Simulation summary

compound & symmetry & case & method & median phonon MFP for thermal transport [nm] & median heat-carrier speed [km s⁻¹] & median τph (heat carriers) [ps] \\
\hline
Sr₂ScAlO₅ & Ima2 & calculated at 600 K & r2SCAN meta-GGA & 1.5 & 2.9 & 0.77 \\
La₂MgSnO₆ & P2₁/c & calculated at 600 K & r2SCAN meta-GGA & 31 & 3.1 & 7.4 \\
Al8SbAs7 & F-43m & at 600 K & r2SCAN meta-GGA & 180 & 2.9 & 59 \\
La₃ZnAlS₇ & P6₃ & calculated at 300 K & r2SCAN meta-GGA & 36 & 2.4 & 13 \\
Sc₃IrO₆ & R3̄ & calculated at 600 K & r2SCAN meta-GGA & 27 & 3.1 & 7.7 \\
perovskite CaTcO₃ & - & calculated at 600 K & r2SCAN meta-GGA & 13 & 3.7 & 3.3 \\
Ca₅FeO₆ & C2/m & calculated at 600 K & r2SCAN+U & 15 & 4.3 & 3.3 \\
MnPt₃Se₈ & R3̄m & calculated at 300 K & r2SCAN+rVV10 & 150 & 2.2 & 48 \\
BaNb₂O₆ (barium metaniobate) & Pbam & calculated at 300 K & r2SCAN meta-GGA & 5.3 & 3.0 & 1.1 \\
CuAu-ordered copper aluminum disulfide & - & calculated at 600 K & r2SCAN meta-GGA & 65 & 3.1 & 17 \\
Sc₂Se₃ (scandium(III) selenide) & R3̄ & calculated at 300 K & r2SCAN meta-GGA & 45 & 2.5 & 17 \\
Sr₂PtSnO₆ & P2₁/c & calculated at 600 K & r2SCAN meta-GGA & 8.9 & 2.9 & 2.9 \\